r2SCAN+rVV10 run on K2S (Fm-3m) finished: phonon entropy S_ph(50 K) = 14.1 J/(mol K), phonon entropy S_ph(100 K) = 44.1 J/(mol K), phonon entropy S_ph(200 K) = 87.9 J/(mol K), phonon entropy S_ph(298 K) = 116.4 J/(mol K), phonon entropy S_ph(600 K) = 167.7 J/(mol K), phonon entropy S_ph(1000 K) = 205.5 J/(mol K)
DFT-r2SCAN run on Ba2MgF6 (P-3m1, no. 164) finished: phonon entropy S_ph(50 K) = 21.6 J/(mol K), phonon entropy S_ph(100 K) = 74.7 J/(mol K), phonon entropy S_ph(200 K) = 174.6 J/(mol K), phonon entropy S_ph(298 K) = 249.3 J/(mol K), phonon entropy S_ph(600 K) = 396.0 J/(mol K), phonon entropy S_ph(1000 K) = 508.5 J/(mol K)
DFT-r2SCAN run on TiPt8 (I4/mmm, no. 139) finished: phonon entropy S_ph(50 K) = 40.5 J/(mol K), phonon entropy S_ph(100 K) = 127.8 J/(mol K), phonon entropy S_ph(200 K) = 259.2 J/(mol K), phonon entropy S_ph(298 K) = 343.8 J/(mol K), phonon entropy S_ph(600 K) = 497.7 J/(mol K), phonon entropy S_ph(1000 K) = 612.0 J/(mol K)
r2SCAN+rVV10 run on PdGeS3 (C2/m, no. 12) finished: phonon entropy S_ph(50 K) = 15.5 J/(mol K), phonon entropy S_ph(100 K) = 45.0 J/(mol K), phonon entropy S_ph(200 K) = 99.0 J/(mol K), phonon entropy S_ph(298 K) = 140.0 J/(mol K), phonon entropy S_ph(600 K) = 221.5 J/(mol K), phonon entropy S_ph(1000 K) = 283.5 J/(mol K)
r2SCAN+rVV10 run on WTeSe (P-3m1, no. 164) finished: phonon entropy S_ph(50 K) = 10.8 J/(mol K), phonon entropy S_ph(100 K) = 34.5 J/(mol K), phonon entropy S_ph(200 K) = 74.4 J/(mol K), phonon entropy S_ph(298 K) = 101.7 J/(mol K), phonon entropy S_ph(600 K) = 152.4 J/(mol K), phonon entropy S_ph(1000 K) = 190.2 J/(mol K)
DFT-r2SCAN run on Hf3Nb2Ga3 (P6_3/mcm, no. 193) finished: phonon entropy S_ph(50 K) = 25.6 J/(mol K), phonon entropy S_ph(100 K) = 92.0 J/(mol K), phonon entropy S_ph(200 K) = 200.8 J/(mol K), phonon entropy S_ph(298 K) = 274.4 J/(mol K), phonon entropy S_ph(600 K) = 409.6 J/(mol K), phonon entropy S_ph(1000 K) = 510.4 J/(mol K)
r2SCAN+rVV10 run on Cs2BaThS4 (P2/m) finished: phonon entropy S_ph(50 K) = 59.2 J/(mol K), phonon entropy S_ph(100 K) = 137.6 J/(mol K), phonon entropy S_ph(200 K) = 252.0 J/(mol K), phonon entropy S_ph(298 K) = 326.4 J/(mol K), phonon entropy S_ph(600 K) = 462.4 J/(mol K), phonon entropy S_ph(1000 K) = 564.0 J/(mol K)
DFT-r2SCAN run on CaZn2F6 (P-31m, no. 162) finished: phonon entropy S_ph(50 K) = 16.2 J/(mol K), phonon entropy S_ph(100 K) = 60.3 J/(mol K), phonon entropy S_ph(200 K) = 153.9 J/(mol K), phonon entropy S_ph(298 K) = 226.8 J/(mol K), phonon entropy S_ph(600 K) = 371.7 J/(mol K), phonon entropy S_ph(1000 K) = 484.2 J/(mol K)
DFT-r2SCAN run on tritin tetroxide (Sn3O4) (Pbam, no. 55) finished: phonon entropy S_ph(50 K) = 19.6 J/(mol K), phonon entropy S_ph(100 K) = 55.3 J/(mol K), phonon entropy S_ph(200 K) = 120.4 J/(mol K), phonon entropy S_ph(298 K) = 172.9 J/(mol K), phonon entropy S_ph(600 K) = 282.8 J/(mol K), phonon entropy S_ph(1000 K) = 368.9 J/(mol K)
r2SCAN+rVV10 run on CdInBr3 (Pnma, no. 62) finished: phonon entropy S_ph(50 K) = 62.5 J/(mol K), phonon entropy S_ph(100 K) = 128.0 J/(mol K), phonon entropy S_ph(200 K) = 208.0 J/(mol K), phonon entropy S_ph(298 K) = 256.5 J/(mol K), phonon entropy S_ph(600 K) = 343.0 J/(mol K), phonon entropy S_ph(1000 K) = 406.5 J/(mol K)
r2SCAN+rVV10 run on BaMg2P2 (P-3m1) finished: phonon entropy S_ph(50 K) = 12.0 J/(mol K), phonon entropy S_ph(100 K) = 41.5 J/(mol K), phonon entropy S_ph(200 K) = 100.5 J/(mol K), phonon entropy S_ph(298 K) = 143.5 J/(mol K), phonon entropy S_ph(600 K) = 226.5 J/(mol K), phonon entropy S_ph(1000 K) = 289.0 J/(mol K)
DFT-r2SCAN run on InAl3As4 (P-43m, no. 215) finished: phonon entropy S_ph(50 K) = 24.8 J/(mol K), phonon entropy S_ph(100 K) = 75.2 J/(mol K), phonon entropy S_ph(200 K) = 167.2 J/(mol K), phonon entropy S_ph(298 K) = 235.2 J/(mol K), phonon entropy S_ph(600 K) = 367.2 J/(mol K), phonon entropy S_ph(1000 K) = 467.2 J/(mol K)
r2SCAN+U run on NiMnIn2O6 (P21/c) finished: phonon entropy S_ph(50 K) = 11 J/(mol K), phonon entropy S_ph(100 K) = 44 J/(mol K), phonon entropy S_ph(200 K) = 120 J/(mol K), phonon entropy S_ph(298 K) = 189 J/(mol K), phonon entropy S_ph(600 K) = 339 J/(mol K), phonon entropy S_ph(1000 K) = 461 J/(mol K)
r2SCAN+rVV10 run on Tl2HfSe3 (P2_1/m, no. 11) finished: phonon entropy S_ph(50 K) = 67.2 J/(mol K), phonon entropy S_ph(100 K) = 139.2 J/(mol K), phonon entropy S_ph(200 K) = 231.6 J/(mol K), phonon entropy S_ph(298 K) = 289.2 J/(mol K), phonon entropy S_ph(600 K) = 392.4 J/(mol K), phonon entropy S_ph(1000 K) = 468.6 J/(mol K)
r2SCAN+rVV10 run on HgInPSe (R3m, no. 160) finished: phonon entropy S_ph(50 K) = 36.8 J/(mol K), phonon entropy S_ph(100 K) = 74.4 J/(mol K), phonon entropy S_ph(200 K) = 128.4 J/(mol K), phonon entropy S_ph(298 K) = 164.4 J/(mol K), phonon entropy S_ph(600 K) = 231.6 J/(mol K), phonon entropy S_ph(1000 K) = 282.4 J/(mol K)
r2SCAN+rVV10 run on W7MoSe16 (P-6m2) finished: phonon entropy S_ph(50 K) = 62 J/(mol K), phonon entropy S_ph(100 K) = 216 J/(mol K), phonon entropy S_ph(200 K) = 514 J/(mol K), phonon entropy S_ph(298 K) = 725 J/(mol K), phonon entropy S_ph(600 K) = 1126 J/(mol K), phonon entropy S_ph(1000 K) = 1428 J/(mol K)
DFT-r2SCAN run on CaGe4O9 (C2) finished: phonon entropy S_ph(50 K) = 14 J/(mol K), phonon entropy S_ph(100 K) = 57 J/(mol K), phonon entropy S_ph(200 K) = 158 J/(mol K), phonon entropy S_ph(298 K) = 246 J/(mol K), phonon entropy S_ph(600 K) = 447 J/(mol K), phonon entropy S_ph(1000 K) = 613 J/(mol K)
DFT-r2SCAN run on lithium iron arsenide (LiFeAs) (P4/nmm, no. 129) finished: phonon entropy S_ph(50 K) = 5.7 J/(mol K), phonon entropy S_ph(100 K) = 23.1 J/(mol K), phonon entropy S_ph(200 K) = 58.5 J/(mol K), phonon entropy S_ph(298 K) = 84.3 J/(mol K), phonon entropy S_ph(600 K) = 134.1 J/(mol K), phonon entropy S_ph(1000 K) = 171.9 J/(mol K)
DFT-r2SCAN run on cesium chlorochromate (CsCrO3Cl) (Pnma, no. 62) finished: phonon entropy S_ph(50 K) = 40.2 J/(mol K), phonon entropy S_ph(100 K) = 86.4 J/(mol K), phonon entropy S_ph(200 K) = 150.6 J/(mol K), phonon entropy S_ph(298 K) = 195.6 J/(mol K), phonon entropy S_ph(600 K) = 285.6 J/(mol K), phonon entropy S_ph(1000 K) = 357.6 J/(mol K)
DFT-r2SCAN run on Cu2MnAlSe4 (I-4, no. 82) finished: phonon entropy S_ph(50 K) = 39.2 J/(mol K), phonon entropy S_ph(100 K) = 105.6 J/(mol K), phonon entropy S_ph(200 K) = 211.2 J/(mol K), phonon entropy S_ph(298 K) = 284.0 J/(mol K), phonon entropy S_ph(600 K) = 418.4 J/(mol K), phonon entropy S_ph(1000 K) = 519.2 J/(mol K)
r2SCAN+rVV10 run on NbS2Cl2 (C2/m, no. 12) finished: phonon entropy S_ph(50 K) = 11.0 J/(mol K), phonon entropy S_ph(100 K) = 37.0 J/(mol K), phonon entropy S_ph(200 K) = 91.0 J/(mol K), phonon entropy S_ph(298 K) = 132.0 J/(mol K), phonon entropy S_ph(600 K) = 213.0 J/(mol K), phonon entropy S_ph(1000 K) = 275.0 J/(mol K)
DFT-r2SCAN run on La2SiO4Se (Pbcm, no. 57) finished: phonon entropy S_ph(50 K) = 19.2 J/(mol K), phonon entropy S_ph(100 K) = 60.0 J/(mol K), phonon entropy S_ph(200 K) = 132.0 J/(mol K), phonon entropy S_ph(298 K) = 188.0 J/(mol K), phonon entropy S_ph(600 K) = 307.2 J/(mol K), phonon entropy S_ph(1000 K) = 404.0 J/(mol K)
DFT-r2SCAN run on Zr6FeGa2 (P-62m, no. 189) finished: phonon entropy S_ph(50 K) = 33.3 J/(mol K), phonon entropy S_ph(100 K) = 114.3 J/(mol K), phonon entropy S_ph(200 K) = 243.0 J/(mol K), phonon entropy S_ph(298 K) = 326.7 J/(mol K), phonon entropy S_ph(600 K) = 480.6 J/(mol K), phonon entropy S_ph(1000 K) = 594.0 J/(mol K)
r2SCAN+rVV10 run on C10H6CaN4O4 (I41/amd) finished: phonon entropy S_ph(50 K) = 35 J/(mol K), phonon entropy S_ph(100 K) = 100 J/(mol K), phonon entropy S_ph(200 K) = 210 J/(mol K), phonon entropy S_ph(298 K) = 302 J/(mol K), phonon entropy S_ph(600 K) = 542 J/(mol K), phonon entropy S_ph(1000 K) = 782 J/(mol K)
r2SCAN+rVV10 run on CuInGa4Te8 (P-42m, no. 111) finished: phonon entropy S_ph(50 K) = 105 J/(mol K), phonon entropy S_ph(100 K) = 252 J/(mol K), phonon entropy S_ph(200 K) = 458 J/(mol K), phonon entropy S_ph(298 K) = 591 J/(mol K), phonon entropy S_ph(600 K) = 830 J/(mol K), phonon entropy S_ph(1000 K) = 1007 J/(mol K)
DFT-r2SCAN run on NaHg2O2I (P6_222, no. 180) finished: phonon entropy S_ph(50 K) = 48.0 J/(mol K), phonon entropy S_ph(100 K) = 102.6 J/(mol K), phonon entropy S_ph(200 K) = 177.0 J/(mol K), phonon entropy S_ph(298 K) = 228.0 J/(mol K), phonon entropy S_ph(600 K) = 325.8 J/(mol K), phonon entropy S_ph(1000 K) = 400.8 J/(mol K)
r2SCAN+rVV10 run on Sr4CaS5 (I4/mmm, no. 139) finished: phonon entropy S_ph(50 K) = 26 J/(mol K), phonon entropy S_ph(100 K) = 102 J/(mol K), phonon entropy S_ph(200 K) = 234 J/(mol K), phonon entropy S_ph(298 K) = 325 J/(mol K), phonon entropy S_ph(600 K) = 494 J/(mol K), phonon entropy S_ph(1000 K) = 620 J/(mol K)
r2SCAN+rVV10 run on tellurium dioxide (TeO2) (C2/c, no. 15) finished: phonon entropy S_ph(50 K) = 8.4 J/(mol K), phonon entropy S_ph(100 K) = 21.9 J/(mol K), phonon entropy S_ph(200 K) = 47.1 J/(mol K), phonon entropy S_ph(298 K) = 67.5 J/(mol K), phonon entropy S_ph(600 K) = 112.5 J/(mol K), phonon entropy S_ph(1000 K) = 148.8 J/(mol K) [experiment: TeO2 (P41212): standard entropy 16.99 cal/(mol K) (298 K)]
DFT-r2SCAN run on Mg2Se3O8 (C2/c) finished: phonon entropy S_ph(50 K) = 21 J/(mol K), phonon entropy S_ph(100 K) = 68 J/(mol K), phonon entropy S_ph(200 K) = 168 J/(mol K), phonon entropy S_ph(298 K) = 255 J/(mol K), phonon entropy S_ph(600 K) = 445 J/(mol K), phonon entropy S_ph(1000 K) = 602 J/(mol K)
DFT-r2SCAN run on BaMg5Si3 (Cmcm) finished: phonon entropy S_ph(50 K) = 25.2 J/(mol K), phonon entropy S_ph(100 K) = 81.9 J/(mol K), phonon entropy S_ph(200 K) = 189.0 J/(mol K), phonon entropy S_ph(298 K) = 267.3 J/(mol K), phonon entropy S_ph(600 K) = 416.7 J/(mol K), phonon entropy S_ph(1000 K) = 530.1 J/(mol K)
DFT-r2SCAN run on Zn3Sn2O7 (Cmc21) finished: phonon entropy S_ph(50 K) = 16 J/(mol K), phonon entropy S_ph(100 K) = 62 J/(mol K), phonon entropy S_ph(200 K) = 162 J/(mol K), phonon entropy S_ph(298 K) = 246 J/(mol K), phonon entropy S_ph(600 K) = 427 J/(mol K), phonon entropy S_ph(1000 K) = 574 J/(mol K)
DFT-r2SCAN run on Ta2Pd3S8 (Pbam, no. 55) finished: phonon entropy S_ph(50 K) = 32 J/(mol K), phonon entropy S_ph(100 K) = 101 J/(mol K), phonon entropy S_ph(200 K) = 240 J/(mol K), phonon entropy S_ph(298 K) = 348 J/(mol K), phonon entropy S_ph(600 K) = 560 J/(mol K), phonon entropy S_ph(1000 K) = 722 J/(mol K)